DFT results

Calculations on La3In2Ge [P-3m1] with DFT-r2SCAN yield a N_5d(EF) of La in states/(eV·La atom) of 0.50, a N_4f(EF) of La in states/(eV·La atom) of 0.089, a N_5s(EF) of In in states/(eV·In atom) of 0.042, a N_5p(EF) of In in states/(eV·In atom) of 0.26, a N_4s(EF) of Ge in states/(eV·Ge atom) of 0.031 and a N_4p(EF) of Ge in states/(eV·Ge atom) of 0.19.